DFT results

With DFT (PBEsol), we obtain for intermetallic TaCrPt6 in P-6m2, No. 187 a cell volume (8 atoms) of 119.7 Å³. With r2SCAN+rVV10, we obtain for Sn2Sb2Te5 in R-3m, No. 166 a cell volume (hexagonal axes, 27 atoms) of 883.4 Å³. With EAM (force field), we obtain for TiZr3Pt4 in Pmmm a cell volume of 151.5 Å³ and a number of formula units Z of 1. Calculations on SiGe in Pmma with GFN1-xTB (tight binding) yield a cell volume of 92.42 Å³ and a number of formula units Z of 2.